Calculated properties

hexagonal HfZnNiAl intermetallic (space group P6₃mc) by HSE -> cell volume (8 atoms) 122.2 Å³, volume per atom 15.28 Å³
trigonal PbGe₅C₆ (space group P3m1) by PET-MAD-S 1.6 (machine-learned potential) -> cell volume 155.2 Å³, number of formula units Z 1
orthorhombic tungsten titanium oxide (WTiO₄) (space group Imm2) by PET-OMat-S (machine-learned potential) -> cell volume (12 atoms) 226.9 Å³, volume per atom 18.91 Å³
monoclinic Si₂C (space group Pm) by GGA-PBEsol -> cell volume 156.7 Å³, number of atoms in the cell 12
monoclinic Ti₁₃Ca₁₄H₂O₃₉ (space group Pm) by r²SCAN -> cell volume (68 atoms) 786.8 Å³
GdTbAg2Te4 (space group Cmm2) by r2SCAN+rVV10 -> cell volume 472.8 Å³, number of formula units Z 2
trigonal In₂PAs (space group P3m1) by GGA-PBE -> cell volume 224.3 Å³, number of formula units Z 2
orthorhombic platinum rhodium oxide (PtRh₂O₄) (space group Pmn2₁) by r²SCAN -> cell volume 161.8 Å³, number of formula units Z 2